tetragonal Cd1 Se3 Sn2 in I4/mmm, no. 139; r2SCAN; cell volume V: 313.1 Å³; number of formula units Z: 2; volume per atom: 26.09 Å³